DFT results

vertical WTeS/PdSe2 heterostructure of monolayers | r2SCAN+rVV10 with HSE06 band edges (remark: this method failed a lab check: barrier for holes) | hole barrier from the lower sheet into the upper: 0.053 eV